{"compound": "PbSr₃S", "space_group": "Pm3̄m, No. 221", "method": "rSCAN", "unit cell volume [Å³]": 183.6, "number of formula units Z": 1}